First-principles data

With MACE-MPA-0 (machine-learned potential), we obtain for BaCoO8S2 (R-3) an elastic stiffness constant C44 of 25.45 GPa, an isotropic Poisson ratio (VRH) of 0.266, an aggregate compressional wave velocity VP of 4.460 km s⁻¹, an aggregate shear-wave velocity VS of 2.518 km s⁻¹ and an elastic Debye temperature θD of 350.7 K.

Calculations on AgLaMg2 (F-43m) with optPBE-vdW yield an elastic stiffness constant C44 of 19.77 GPa, an isotropic Poisson ratio (VRH) of 0.338, an aggregate compressional wave velocity VP of 3.680 km s⁻¹, an aggregate shear-wave velocity VS of 1.823 km s⁻¹ and an elastic Debye temperature θD of 208.6 K.

Calculations on BaCu2SrZn2 (P-3m1) with PBEsol yield an elastic stiffness constant C44 of 13.77 GPa, a Drude plasma energy ħω_p averaged over directions of 4.674 eV, a basal-plane Drude plasma energy ħω_p of 5.249 eV, an unscreened plasma frequency along c of 3.230 eV, a ρ × λ (directional average) of 15.93 10⁻¹⁶ Ω m² and a ρλ figure of merit for basal-plane transport of 13.52 10⁻¹⁶ Ω m².

With PET-OMat-S (machine-learned potential), we obtain for Al5CoNbTi3 (P4mm) an elastic stiffness constant C44 of 111.0 GPa, an isotropic Poisson ratio (VRH) of 0.257, an aggregate compressional wave velocity VP of 6.870 km s⁻¹, an aggregate shear-wave velocity VS of 3.929 km s⁻¹ and an elastic Debye temperature θD of 521.8 K.

Calculations on HfS2Se2V (P-3m1) (at the lattice parameters of HfTaS2Se2) with r2SCAN+rVV10 yield an elastic stiffness constant C44 of -24.93 GPa and a maximum site-projected spin moment of 1.377 μ_B.

With PBEsol, we obtain for rock salt SeY (Fm-3m) an elastic stiffness constant C44 of 14.32 GPa, an isotropic Poisson ratio (VRH) of 0.325, an aggregate compressional wave velocity VP of 4.714 km s⁻¹, an aggregate shear-wave velocity VS of 2.401 km s⁻¹ and an elastic Debye temperature θD of 281.9 K.

Calculations on Ba2P (Fm-3m) with HISS+SOC yield an elastic stiffness constant C44 of 9.77 GPa, an isotropic Poisson ratio (VRH) of 0.303, an aggregate compressional wave velocity VP of 3.378 km s⁻¹, an aggregate shear-wave velocity VS of 1.794 km s⁻¹ and an elastic Debye temperature θD of 178.5 K.

With PET-OMat-S (machine-learned potential), we obtain for TaGa2Al (I4/mmm) an elastic stiffness constant C44 of 84.18 GPa, an isotropic Poisson ratio (VRH) of 0.234, an aggregate compressional wave velocity VP of 5.162 km s⁻¹, an aggregate shear-wave velocity VS of 3.042 km s⁻¹ and an elastic Debye temperature θD of 399.0 K.

Calculations on BeHg3Mg2Te6 (P3m1) with PET-OMat-S (machine-learned potential) yield an elastic stiffness constant C44 of 12.47 GPa, an isotropic Poisson ratio (VRH) of 0.335, an aggregate compressional wave velocity VP of 3.032 km s⁻¹, an aggregate shear-wave velocity VS of 1.512 km s⁻¹ and an elastic Debye temperature θD of 156.2 K.

Calculations on Ir2Ru (P-3m1) with PET-OMAD-S (machine-learned potential) yield an elastic stiffness constant C44 of 230.2 GPa, an isotropic Poisson ratio (VRH) of 0.218, an aggregate compressional wave velocity VP of 5.981 km s⁻¹, an aggregate shear-wave velocity VS of 3.591 km s⁻¹ and an elastic Debye temperature θD of 492.8 K.

Calculations on Ta2TiW4 (R-3m) with EAM (force field) yield an elastic stiffness constant C44 of 92.76 GPa, an isotropic Poisson ratio (VRH) of 0.301, an aggregate compressional wave velocity VP of 4.703 km s⁻¹, an aggregate shear-wave velocity VS of 2.511 km s⁻¹ and an elastic Debye temperature θD of 326.9 K.

Calculations on CuGaLaPd (R3m) with PET-OMat-S (machine-learned potential) yield an elastic stiffness constant C44 of 19.51 GPa, an isotropic Poisson ratio (VRH) of 0.341, an aggregate compressional wave velocity VP of 3.762 km s⁻¹, an aggregate shear-wave velocity VS of 1.847 km s⁻¹ and an elastic Debye temperature θD of 225.4 K.

With LDA, we obtain for AgAlCuS4Tl (I-4) an elastic stiffness constant C44 of 31.73 GPa, a max. Γ phonon freq. (computed cell) of 432.0 1/cm, an isotropic Poisson ratio (VRH) of 0.362, an aggregate compressional wave velocity VP of 4.500 km s⁻¹, an aggregate shear-wave velocity VS of 2.095 km s⁻¹ and an elastic Debye temperature θD of 254.9 K.

Calculations on Cd2Hg2MgS5 (R3m) with PET-OMat-S (machine-learned potential) yield an elastic stiffness constant C44 of 14.83 GPa, an isotropic Poisson ratio (VRH) of 0.352, an aggregate compressional wave velocity VP of 3.792 km s⁻¹, an aggregate shear-wave velocity VS of 1.814 km s⁻¹ and an elastic Debye temperature θD of 205.4 K.

Calculations on SrAl2ZrO6 (P4/mmm) with SevenNet-0 (machine-learned potential) yield an elastic stiffness constant C44 of 110.2 GPa, an isotropic Poisson ratio (VRH) of 0.270, an aggregate compressional wave velocity VP of 8.109 km s⁻¹, an aggregate shear-wave velocity VS of 4.551 km s⁻¹ and an elastic Debye temperature θD of 691.3 K.

Calculations on AsCHf2 (P6_3/mmc) (at the lattice parameters of Hf2CSb) with SevenNet-0 (machine-learned potential) yield an elastic stiffness constant C44 of 43.51 GPa, an isotropic Poisson ratio (VRH) of 0.303, an aggregate compressional wave velocity VP of 3.772 km s⁻¹, an aggregate shear-wave velocity VS of 2.005 km s⁻¹ and an elastic Debye temperature θD of 257.0 K.

Calculations on SeSn2 (P6_3/mmc) with PET-MAD-S 1.6 (machine-learned potential) yield an elastic stiffness constant C44 of 11.82 GPa, an isotropic Poisson ratio (VRH) of 0.384, an aggregate compressional wave velocity VP of 3.051 km s⁻¹, an aggregate shear-wave velocity VS of 1.324 km s⁻¹ and an elastic Debye temperature θD of 149.0 K.

With MACE-MPA-0 (machine-learned potential), we obtain for Fe8V (I4/mmm) an elastic stiffness constant C44 of 118.8 GPa, a max. Γ phonon freq. (computed cell) of 253.4 1/cm, an isotropic Poisson ratio (VRH) of 0.300, an aggregate compressional wave velocity VP of 6.442 km s⁻¹, an aggregate shear-wave velocity VS of 3.444 km s⁻¹ and an elastic Debye temperature θD of 500.8 K.

With WC, we obtain for Br2CaCd (R-3m) an elastic stiffness constant C44 of -0.95 GPa.

With PET-OMat-S (machine-learned potential), we obtain for As3GaNi4 (P-6m2) an elastic stiffness constant C44 of 66.62 GPa, an isotropic Poisson ratio (VRH) of 0.362, an aggregate compressional wave velocity VP of 4.967 km s⁻¹, an aggregate shear-wave velocity VS of 2.309 km s⁻¹ and an elastic Debye temperature θD of 319.1 K.

With PET-MAD-S 1.6 (machine-learned potential), we obtain for SiSeO (P31) an elastic stiffness constant C44 of 36.48 GPa, an isotropic Poisson ratio (VRH) of 0.244, an aggregate compressional wave velocity VP of 4.886 km s⁻¹, an aggregate shear-wave velocity VS of 2.843 km s⁻¹ and an elastic Debye temperature θD of 349.1 K.

Calculations on Sr2AgBi (P4/mmm) (started as P4/mmm (form 1)) with PET-OMAD-S (machine-learned potential) yield an elastic stiffness constant C44 of 17.98 GPa, an isotropic Poisson ratio (VRH) of 0.306, an aggregate compressional wave velocity VP of 2.761 km s⁻¹, an aggregate shear-wave velocity VS of 1.460 km s⁻¹ and an elastic Debye temperature θD of 154.4 K.

With MACE-MPA-0 (machine-learned potential), we obtain for Cr2MgO6Sn (R3) an elastic stiffness constant C44 of 93.14 GPa, an isotropic Poisson ratio (VRH) of 0.295, an aggregate compressional wave velocity VP of 7.561 km s⁻¹, an aggregate shear-wave velocity VS of 4.076 km s⁻¹ and an elastic Debye temperature θD of 610.7 K.

With PET-MAD-S 1.6 (machine-learned potential), we obtain for NbTa2W3 (P4/mmm) an elastic stiffness constant C44 of 63.86 GPa, an isotropic Poisson ratio (VRH) of 0.351, an aggregate compressional wave velocity VP of 3.933 km s⁻¹, an aggregate shear-wave velocity VS of 1.883 km s⁻¹ and an elastic Debye temperature θD of 245.6 K.